Computed values

TiRuRhAl (F-43m, No. 216) (at T = 600 K) was studied in DFT-r2SCAN, where its 50% quantile of the κ$_L$-weighted phonon frequency distribution equals 132 1/cm and its 90% quantile of the κ$_L$-weighted phonon frequency distribution equals 245 1/cm. Within r2SCAN+rVV10, Mg$_4$MnTe$_5$ (I-4, No. 82) (at T = 300 K) is found to have a 50% quantile of the κ$_L$-weighted phonon frequency distribution of 29 1/cm and a 90% quantile of the κ$_L$-weighted phonon frequency distribution of 65 1/cm. CaZnGe$_2$N$_4$ (I-4, No. 82) (at T = 600 K) was studied in DFT-r2SCAN, where its 50% quantile of the κ$_L$-weighted phonon frequency distribution equals 68 1/cm and its 90% quantile of the κ$_L$-weighted phonon frequency distribution equals 200 1/cm. Within DFT-r2SCAN, pyrite-type PtP$_2$ (at T = 600 K) is found to have a 50% quantile of the κ$_L$-weighted phonon frequency distribution of 93 1/cm and a 90% quantile of the κ$_L$-weighted phonon frequency distribution of 155 1/cm. Within DFT-r2SCAN, Ho$_2$HgO$_4$ (C2/m, No. 12) (at T = 600 K) is found to have a 50% quantile of the κ$_L$-weighted phonon frequency distribution of 42 1/cm and a 90% quantile of the κ$_L$-weighted phonon frequency distribution of 153 1/cm. Sr$_2$CoRuO$_6$ (C2/m, No. 12) (at T = 300 K) was studied in r2SCAN+U, where its 50% quantile of the κ$_L$-weighted phonon frequency distribution equals 90 1/cm and its 90% quantile of the κ$_L$-weighted phonon frequency distribution equals 268 1/cm. Within DFT-r2SCAN, BiScTeO$_6$ (P-31c, No. 163) (at T = 300 K) is found to have a 50% quantile of the κ$_L$-weighted phonon frequency distribution of 58 1/cm and a 90% quantile of the κ$_L$-weighted phonon frequency distribution of 318 1/cm. MnOF (C2/m) (at 600 K) was studied in r2SCAN+U, where its 50% quantile of the κ$_L$-weighted phonon frequency distribution equals 112 1/cm and its 90% quantile of the κ$_L$-weighted phonon frequency distribution equals 351 1/cm. A15 Nb3Si (Pm-3n) (at 600 K) was studied in DFT-r2SCAN, where its 50% quantile of the κ$_L$-weighted phonon frequency distribution equals 72 1/cm and its 90% quantile of the κ$_L$-weighted phonon frequency distribution equals 184 1/cm. Ca$_4$MgSi$_2$N$_6$ (Fddd, No. 70) (at T = 600 K) was studied in DFT-r2SCAN, where its 50% quantile of the κ$_L$-weighted phonon frequency distribution equals 174 1/cm and its 90% quantile of the κ$_L$-weighted phonon frequency distribution equals 461 1/cm. InCrF$_4$ (C2/m, No. 12) (at T = 300 K) was studied in r2SCAN+U+rVV10, where its 50% quantile of the κ$_L$-weighted phonon frequency distribution equals 91 1/cm and its 90% quantile of the κ$_L$-weighted phonon frequency distribution equals 478 1/cm. Ba5TeSe4 (Immm) (at 300 K) was studied in r2SCAN+rVV10, where its 50% quantile of the κ$_L$-weighted phonon frequency distribution equals 47 1/cm and its 90% quantile of the κ$_L$-weighted phonon frequency distribution equals 87 1/cm. Within DFT-r2SCAN, Ca$_2$NAt (R-3m, No. 166) (at T = 300 K) is found to have a 50% quantile of the κ$_L$-weighted phonon frequency distribution of 50 1/cm and a 90% quantile of the κ$_L$-weighted phonon frequency distribution of 185 1/cm. Within DFT-r2SCAN, ScTaP (Pnma) (at 600 K) is found to have a 50% quantile of the κ$_L$-weighted phonon frequency distribution of 74 1/cm and a 90% quantile of the κ$_L$-weighted phonon frequency distribution of 164 1/cm. Within DFT-r2SCAN, BaPt$_2$S$_3$ (P4$_1$2$_1$2, No. 92) (at T = 300 K) is found to have a 50% quantile of the κ$_L$-weighted phonon frequency distribution of 39 1/cm and a 90% quantile of the κ$_L$-weighted phonon frequency distribution of 337 1/cm. Nb$_2$Se (C2/m, No. 12) (at T = 300 K) was studied in DFT-r2SCAN, where its 50% quantile of the κ$_L$-weighted phonon frequency distribution equals 70 1/cm and its 90% quantile of the κ$_L$-weighted phonon frequency distribution equals 150 1/cm.